{"compound": "Pb2B2S5", "space_group": "P41212", "method": "HSE06", "calculated minimum vertical gap between the valence and conduction bands [eV]": 2.47, "calculated electronic band gap E_g with SOC included [eV]": 1.97, "calculated SOC-corrected minimum direct gap [eV]": 2.01}